First-principles data

hybrid DFT (HSE06) gives LuCoAl2 [Cmcm] a unit-cell volume (Z = 4) of 269.2 Å³ and a volume per atom of 16.82 Å³.